monoclinic ZrTi3Si2Ge2 (Pm, monoclinic)
functional: r2SCAN meta-GGA
unit cell volume (8 atoms): 129.0 Å³